Simulation summary

| crystal | symmetry | system | theory | result |
|---|---|---|---|---|
| GdCuO3 | Pnma, no. 62 | at 600 kelvin | r2SCAN meta-GGA | phononic part of the thermal conductivity for heat flow along the crystallographic a axis 3.0 W/(m·K); lattice thermal conductivity along the b axis 6.5 W/(m·K); LTC along the c-axis 3.9 W/(m·K) |
| Cu2Te2O5Br2 | P-4 | at 300 K | r2SCAN meta-GGA | phononic part of the thermal conductivity for heat flow along the crystallographic a axis 0.70 W/(m·K); lattice thermal conductivity along the b axis 0.70 W/(m·K); LTC along the c-axis 1.0 W/(m·K) |
| Ga2Al2As2O9 | Pbam, no. 55 | at 300 kelvin | r2SCAN meta-GGA | lattice thermal conductivity κ_L 6.6 W/(m·K); κ_L (isotopically pure) 6.6 W/(m·K); lattice thermal conductivity at a grain size of 100 nm 3.8 W/(m·K); constant-volume volumetric heat capacity ρc_v 2.54 MJ/(m³ K) |
| Sr3Ga2N4 | Pnna | at 600 K | r2SCAN meta-GGA | phononic part of the thermal conductivity for heat flow along the crystallographic a axis 1.6 W/(m·K); lattice thermal conductivity along the b axis 2.0 W/(m·K); LTC along the c-axis 1.3 W/(m·K) |
| In2GeSe | I-42d, no. 122 | at 300 kelvin | r2SCAN+rVV10 | phononic part of the thermal conductivity for heat flow along the crystallographic a axis 6.5 W/(m·K); lattice thermal conductivity along the b axis 6.5 W/(m·K); LTC along the c-axis 6.2 W/(m·K) |
| α-SeO2 | - | at 300 kelvin | r2SCAN+rVV10 | phononic part of the thermal conductivity for heat flow along the crystallographic a axis 1.5 W/(m·K); lattice thermal conductivity along the b axis 1.5 W/(m·K); LTC along the c-axis 4.4 W/(m·K) |
| Ge2SeS | R3m, no. 160 | at 300 kelvin | r2SCAN+rVV10 | lattice thermal conductivity κ_L 1.8 W/(m·K); κ_L (isotopically pure) 1.8 W/(m·K); lattice thermal conductivity at a grain size of 100 nm 1.5 W/(m·K); phononic thermal diffusivity 1.2 mm²/s; constant-volume volumetric heat capacity ρc_v 1.57 MJ/(m³ K); heat-capacity-weighted anharmonic linewidth-to-frequency ratio in percent 5.9 |
| Cs3VO(CO3)(O2)2 | Cm, no. 8 | at 300 kelvin | r2SCAN meta-GGA | lattice thermal conductivity κ_L 0.61 W/(m·K); κ_L (isotopically pure) 0.61 W/(m·K); phononic thermal diffusivity 0.38 mm²/s; constant-volume volumetric heat capacity ρc_v 1.61 MJ/(m³ K) |
| La3CoInS7 | P63, no. 173 | at 300 kelvin | r2SCAN meta-GGA | lattice thermal conductivity κ_L 1.1 W/(m·K); κ_L (isotopically pure) 1.1 W/(m·K); lattice thermal conductivity at a grain size of 100 nm 0.82 W/(m·K); phononic thermal diffusivity 0.65 mm²/s; constant-volume volumetric heat capacity ρc_v 1.63 MJ/(m³ K); heat-capacity-weighted anharmonic linewidth-to-frequency ratio in percent 4.3 |
| GaRhSe3 | Pnma, no. 62 | at 600 kelvin | r2SCAN+rVV10 | phononic part of the thermal conductivity for heat flow along the crystallographic a axis 2.3 W/(m·K); lattice thermal conductivity along the b axis 10 W/(m·K); LTC along the c-axis 2.5 W/(m·K) |
| SrAl4O7 | C2/c, no. 15 | at 300 kelvin | r2SCAN meta-GGA | phononic part of the thermal conductivity for heat flow along the crystallographic a axis 7.1 W/(m·K); lattice thermal conductivity along the b axis 7.0 W/(m·K); LTC along the c-axis 11 W/(m·K) |
| YOCl | R-3m, no. 166 | at 600 kelvin | r2SCAN+rVV10 | phononic part of the thermal conductivity for heat flow along the crystallographic a axis 9.0 W/(m·K); lattice thermal conductivity along the b axis 9.0 W/(m·K); LTC along the c-axis 0.86 W/(m·K) |